Simulation summary

Ba3Sc2ZrO9 [P-3m1] was studied in MACE-MPA-0 (machine-learned potential), where its unit cell volume (15 atoms) equals 226.0 Å³ and its volume per atom equals 15.06 Å³. tetragonal CdFe₂Te₄ [I4̄] was studied in HSE06, where its unit-cell volume (14 atoms) equals 454.4 Å³. Within r²SCAN, monoclinic CdNpO₄ [C2/m] is found to have a conventional cell volume of 151.3 Å³ and a number of formula units Z of 2. tetragonal CoPt₄Ni [P4/mmm] was studied in EAM (force field), where its cell volume V equals 81.13 Å³ and its number of formula units Z equals 1. ThCr2Si2-type LaCo₂Si₂ [I4/mmm] was studied in PBEsol, where its unit-cell volume equals 155.7 Å³ and its number of formula units Z equals 2. MoIr2 [I41/amd] was studied in MACE-MPA-0 (machine-learned potential), where its volume of the conventional unit cell (24 atoms) equals 354.4 Å³. Within mBEEF, hexagonal WP [P6̄m2] is found to have a cell volume V (Z = 1) of 28.24 Å³. Within r²SCAN, tetragonal YSc₂Mg₃ [P4/mmm] is found to have a conventional cell volume (6 atoms) of 148.7 Å³. orthorhombic Cs₂GeClBr₃ [Immm] was studied in PBEsol, where its unit cell volume equals 505.2 Å³ and its number of formula units Z equals 2. monoclinic Na₆H₂Cl₃F [Cm] was studied in HSEsol, where its cell volume V (24 atoms) equals 425.4 Å³ and its volume per atom equals 17.73 Å³. orthorhombic BaZrPb₂O₇ [Imma] was studied in PBEsol, where its volume of the unit cell equals 637.9 Å³ and its number of atoms in the cell equals 44. Within PBE, cubic Rb₂NaCoH₆ [Fm3̄m] is found to have a cell volume (40 atoms) of 552.4 Å³. rock-salt MgO was studied in PET-OMAD-S (machine-learned potential), where its unit cell volume equals 75.06 Å³ and its number of formula units Z equals 4. hexagonal Li₃As [P6₃/mmc] was studied in PBEsol, where its volume of the conventional unit cell (Z = 2) equals 127.9 Å³. Within PBE+D3(BJ), rhombohedral Al₂SeS [R3m] is found to have a unit-cell volume (hexagonal axes, 12 atoms) of 274.6 Å³. Within HSE06, Sn5SiC6 [Cm] is found to have a unit-cell volume (24 atoms) of 362.8 Å³.